DFT results

Compound & Space group & Functional & Mean force constant of Sr by r2SCAN [N/m] \\
\hline
AsCuSr & P6$_{3}$/mmc, No. 194 & r²SCAN, harmonic & 73 \\